Calculated properties

## Co₈TeO₁₀ (I4̄m2, tetragonal)
r2SCAN+U+rVV10 results
magnetic moment: 0.00 μB per formula unit